First-principles data

PaFeAsN (No. 129) / DFT-r2SCAN / electrons per atom (filled shells, Pa 6d) 2.2 / band centre from the Fermi level (filled shells, Pa 6d) -4.50 eV / electrons per atom (filled shells, Pa 5f) 1.6 / band centre from the Fermi level (filled shells, Pa 5f) -2.57 eV / electrons per atom (filled shells, Fe 3d) 6.7 / band centre from the Fermi level (filled shells, Fe 3d) -2.94 eV